Calculated properties

Crystal	Space group	Functional	Volume of the conventional unit cell [Å³]	Number of atoms in the cell
MnFe₄Co₆Ge	Imm2	PET-OMat-S (machine-learned potential)	280.4	24